Computed values

PBEsol on HSE06 bands + SOC gives holes in wurtzite CdS (space group P63mc) a multivalley density of states effective mass (300 K) of 1.4 m_e, a band-edge effective density of states at T = 300 K of 4.1 ×10¹⁹ per cm³, a S (model, 1e18 cm⁻³, 300 K) of 530 μV K⁻¹, a modeled (S²σ)_max at 300 K of 9.4 μW/(cm K²), an electronic contribution to the dielectric constant of 5.30 and a static dielectric constant of 8.8.